First-principles data

Calculations on Cmcm BaZnOS(010) on F-43m GaSb(100) with r2SCAN+rVV10 yield a work of interfacial separation of 0.54 J/m^2, a minimum interfacial distance of 2.42 angstrom and an interface dipole of -0.85 eV.
With r2SCAN+rVV10, we obtain for B2O3(01-11) on top of PbSe(100) a work of interfacial separation of 0.315 J/m^2, a minimum interfacial distance of 2.94 angstrom and an interface dipole of -0.0699 eV.
Calculations on Cu3Au(111) on MoSi2(101) (molybdenum disilicide structure) with r2SCAN+rVV10 yield a work of separation (WoS) of 2.95 J/m^2, a work of adhesion (capped at twice the metal surface energy) of 2.95 J/m^2, a Young contact angle θY of 35 deg and an interface distance d_int of 1.79 angstrom.
With r2SCAN+rVV10, we obtain for Sc2Te3(001) on top of Cs2PtCl6(110) a work of interfacial separation of 0.28 J/m^2, a minimum interfacial distance of 2.64 angstrom and an interface dipole of -0.17 eV.
With r2SCAN+rVV10, we obtain for Nb(110) on top of CuGaO2(01-12) (remark: this method failed a lab check: work of separation) a work of interfacial separation of 2.39 J/m^2.
With r2SCAN+rVV10, we obtain for P21/m TaSe3(10-1) on R3m GeTe(11-20) (remark: this method failed a lab check: work of separation) a work of interfacial separation of 0.27 J/m^2.
With r2SCAN+rVV10, we obtain for P6322 Ni3N(0001) on P-3m1 Ag2BaS2(0001) (remark: this method failed a lab check: work of separation) a work of interfacial separation of 1.76 J/m^2.
With r2SCAN+rVV10, we obtain for AlAs(100) on top of SrSnO3(010), lattice match 2 a work of interfacial separation of 2.20 J/m^2, a minimum interfacial distance of 1.84 angstrom and an interface dipole of 1.62 eV.
Calculations on LiF(100) on top of ThO2(111) with r2SCAN+rVV10 yield a work of interfacial separation of 0.529 J/m^2, a minimum interfacial distance of 2.04 angstrom and an interface dipole of -0.618 eV.
Calculations on P63mc MgTe(10-10) on P-421m AgYTe2(100) with r2SCAN+rVV10 yield a work of interfacial separation of 0.616 J/m^2, a minimum interfacial distance of 2.85 angstrom and an interface dipole of -0.226 eV.
Calculations on Pb2ZrTiO6(100) [perovskite (110)] on top of Si3Ge(210) [diamond structure (310)] with r2SCAN+rVV10 yield a work of interfacial separation of 1.95 J/m^2 and a minimum interfacial distance of 1.68 angstrom.
With r2SCAN+rVV10, we obtain for ZnGeAs2(110) on top of cubic CdS(110) a work of interfacial separation of 1.29 J/m^2, a minimum interfacial distance of 2.34 angstrom and an interface dipole of -0.01 eV.
Calculations on ZnGa2Te4(100) on top of BaHCl(001) with r2SCAN+rVV10 yield a work of interfacial separation of 0.17 J/m^2, a minimum interfacial distance of 3.38 angstrom and an interface dipole of -0.11 eV.
With r2SCAN+rVV10, we obtain for KNdS2(10-14) on top of Ge(110) a work of interfacial separation of 0.595 J/m^2, a minimum interfacial distance of 2.44 angstrom and an interface dipole of -1.72 eV.
With r2SCAN+rVV10, we obtain for BaMg2As2(10-11) on top of Ba2PdF6(111) a work of interfacial separation of 0.629 J/m^2, a minimum interfacial distance of 1.90 angstrom and an interface dipole of 1.32 eV.
Calculations on CuPN2(101) on top of cubic CdSe(110) with r2SCAN+rVV10 yield a work of interfacial separation of 0.94 J/m^2, a minimum interfacial distance of 2.17 angstrom and an interface dipole of -0.17 eV.